{"formula": "titanium rhodium boride Ti2Rh6B", "sg": "Fm-3m", "xc": "DFT-r2SCAN", "shear modulus of elasticity [GPa]": 122, "modulus of elasticity [GPa]": 314}
{"formula": "Mg1 S5 Se1 Zn5", "sg": "P3m1", "case": "neutral Se vacancy, 48-atom cell, from the pure elements", "xc": "r2SCAN+rVV10", "E_form [eV]": 3.83}
{"formula": "Al2 Ge1 N4 Zn1(010) slab", "sg": "Pmn2_1", "xc": "DFT-r2SCAN", "remark": "on (010), with the saddle 0.09 eV below the gas", "r2SCAN activation energy for H2 dissociation from the gas phase [eV]": 0}
{"formula": "intermetallic Ba4ZnIn", "sg": "P4/mmm", "xc": "DFT-r2SCAN", "volume per atom [Å^3/atom]": 46.2}
{"formula": "MgZn3O4", "sg": "Pmn21", "xc": "DFT-HSE06", "ε∞": 3.45, "real part of the refractive index": 1.86, "optical anisotropy Δn": 0.016, "optical reflectivity at photon energies below Eg": 0.090, "electronic polarizability [Å³ per formula unit]": 10.1}
{"formula": "SbAsSe3", "sg": "P21/m", "case": "(012) surface, ending in Se over Se and Sb, from the bulk band edges", "xc": "DFT-HSE06", "surface electron affinity χ [eV]": 4.76}
{"formula": "zirconium gallium carbide Zr4GaC2", "sg": "P6_3/mmc", "case": "(0001) facet", "xc": "DFT-r2SCAN", "WF [eV]": 4.52}
{"formula": "O6 Rh1 Sr1 Te1(0001) slab", "sg": "P-31c", "case": "outermost layer half a layer of Sr, subsurface 3 O", "xc": "DFT-r2SCAN", "directionally averaged tensile surface stress [N/m]": -1.0}
{"formula": "LaIrSn", "sg": "P-62m", "case": "193Ir Mössbauer spectrum", "xc": "DFT-r2SCAN", "mean IS (vs. metallic Ir) [mm/s]": 0.70}
{"formula": "ZrPdZn", "sg": "P63/mmc", "xc": "DFT-r2SCAN", "electron occupation of the 4d subshell per zirconium atom": 3.3, "EF-referenced center of mass of the occupied Zr 4d partial DOS [eV]": -1.93, "electron occupation of the 4d subshell per palladium atom": 9.3, "EF-referenced center of mass of the occupied Pd 4d partial DOS [eV]": -3.36, "electron occupation of the 3d subshell per zinc atom": 9.9, "EF-referenced center of mass of the occupied Zn 3d partial DOS [eV]": -7.21}
{"formula": "calcium lanthanum aluminum oxide CaLaAlO4", "sg": "I4mm", "xc": "DFT-r2SCAN", "maximum thickness-shear electromechanical coupling coefficient k² [%]": 10.0, "highest transverse thin-film piezoelectric coefficient e31,f [C/m2]": 1.79, "max. energy harvesting FoM [GPa]": 16.9}
{"formula": "P-62m SrP(10-10) on I-42d CuInS2(101)", "xc": "r2SCAN+rVV10 with HSE06 band edges", "valence band offset ΔEv (positive if lower in CuInS2) [eV]": 0.34, "conduction band offset ΔEc (positive if lower in CuInS2) [eV]": 0.29}
{"formula": "CrF5", "sg": "Pnma", "xc": "r2SCAN+U+rVV10", "net magnetic moment μ [μ_B/atom]": 0.00}
{"formula": "cubic GaP", "case": "defect pair of an O-on-P substitution and a Ga vacancy", "xc": "DFT-HSE06", "remark": "v_Ga can rearrange into a lower defect", "E_bind (energy cost of separating the pair) for p-type limit, EF = Ev [eV]": 1.29, "E_bind (energy cost of separating the pair) for EF = Ev + Eg/2 [eV]": 2.41, "E_bind (energy cost of separating the pair) for n-type limit, EF = Ec [eV]": 0.80, "E_bind (energy cost of separating the pair) for neutral defects [eV]": 2.68}
{"formula": "sodium copper gallium fluoride Na2CuGaF7", "sg": "C2/c", "xc": "r2SCAN+U", "electron occupation of the 3d subshell per copper atom": 9.1, "VBM-referenced center of mass of the occupied Cu 3d partial DOS [eV]": -2.96, "electron occupation of the 4s subshell per gallium atom": 0.4, "VBM-referenced center of mass of the occupied Ga 4s partial DOS [eV]": -6.56, "electron occupation of the 4p subshell per gallium atom": 0.5, "VBM-referenced center of mass of the occupied Ga 4p partial DOS [eV]": -4.47}
{"formula": "AgIn2SbTe2", "sg": "Cmc21", "case": "electrons", "xc": "HSE06 with spin–orbit coupling", "S (600 K, doping 1e+18 cm⁻³) [μV/K]": -238, "S (600 K, doping 1e+19 cm⁻³) [μV/K]": -106, "S (600 K, doping 1e+20 cm⁻³) [μV/K]": -97}
{"formula": "titanium vanadium telluride Ti2VTe4", "sg": "P-1", "case": "+2.4% biaxial strain in the (001) plane", "xc": "DFT-r2SCAN", "remark": "doubtful", "volume per atom [Å^3/atom]": 25.8}
{"formula": "α-Na2MoO4(310) slab", "xc": "DFT-r2SCAN", "surface energy σ [J m-2]": 0.58}
{"formula": "intermetallic CaSc2Pd2", "sg": "P4/mbm", "xc": "DFT-r2SCAN", "volume per atom [Å^3/atom]": 21.2}
{"formula": "magnesium nickel iron oxide MgNiFe4O8", "sg": "C2/m", "xc": "DFT-HSE06", "maximum magnitude of the atomic-sphere moment μ(Fe) [μ_B]": 4.00, "maximum magnitude of the atomic-sphere moment μ(Ni) [μ_B]": 1.67}
{"formula": "indium tungsten nitride In2WN4", "sg": "Fd-3m", "xc": "DFT-r2SCAN", "theoretical density [g/cm³]": 8.68, "decomposition energy ΔEd (compound minus competing phases) [meV atom⁻¹]": 93, "cohesive energy per atom [eV atom⁻¹]": 4.73}
{"formula": "AlVO4", "sg": "C2221", "case": "holes", "xc": "HSE06 with spin–orbit coupling", "maximum PF/τ at 300 K [×10¹⁰ W/(m K² s)]": 40, "maximum PF/τ at 600 K [×10¹⁰ W/(m K² s)]": 61, "maximum PF/τ at 900 K [×10¹⁰ W/(m K² s)]": 68}
{"formula": "C3 S2 Y6(10-1) slab", "sg": "C2/m", "case": "outermost layer 3 Y, subsurface C3S2", "xc": "DFT-r2SCAN", "surface energy σ [J m-2]": 0.92}
{"formula": "barium silver antimonide Ba3Ag2Sb4", "sg": "C2/m", "xc": "r2SCAN+rVV10", "remark": "metallic, and in good metals electrons carry most of the heat", "Pugh's ductility index (B/G)": 2.10, "longitudinal elastic wave velocity (vl) [km s⁻¹]": 3.22, "S-wave velocity VS [km s⁻¹]": 1.74, "mean sound velocity vm [km s⁻¹]": 1.94, "Debye characteristic temperature [K]": 180, "minimum phonon thermal conductivity [W/m-K]": 0.36}